Computed values

According to r²SCAN, the (100) face of orthorhombic SrO3 (space group Aea2, #41) (17.6-Å-thick slab) has a γ_surf of 0.55 J m⁻². According to r²SCAN+rVV10, triclinic C24H32N6O2S4 (space group P-1, #2) has an avg. Bader vol. (C) of 10.0 Å³, an avg. Bader vol. (H) of 6.2 Å³, an avg. Bader vol. (O) of 17.0 Å³, an avg. Bader vol. (N) of 13.0 Å³ and an avg. Bader vol. (S) of 29.2 Å³. At the r²SCAN level, ScMgRhSn (space group F-43m) shows a ΔEf of -0.62 eV/atom. According to r²SCAN, monoclinic AuLa2C2 (space group C2/c, #15) has a perceptual lightness L* of 72, an a* (CIELAB colour) of 0.00, a CIELAB b* (+ yellow, − blue) of 33 and a CIELAB chroma C* of 33. According to r²SCAN+U, triclinic Pu2HgF7 (space group P-1, #2) has an average Bader charge of Hg of 0.08 e, an average Bader charge of Pu of 2.62 e and an average Bader charge of F of -0.76 e. According to r²SCAN, CoIr2 (space group P-3m1) has a real part of the relative permittivity at 633 nm of -27 and an ε2 at 633 nm of 28. At the HSE06+SOC level, electrons in orthorhombic Cd2GeAs4 (space group Pnma, #62) shows a peak relaxation-time-normalized power factor at room temperature with S at least 100 μV K⁻¹ in absolute value of 4.5 ×10¹⁰ W/(m K² s). According to HSE, interstitial In in In3AlP4 (space group P-43m) (remark: further charges may be stable) has a (+/0) donor level above the valence band of 1.99 eV, a (+/0) donor level below the conduction band of 0.02 eV, a (0/−) acceptor level above the valence band of 2.00 eV and a (0/−) acceptor level below the conduction band of 0.01 eV.